- AgYS2 (Fd-3m): DFT-r2SCAN calculated Eg 2.2 eV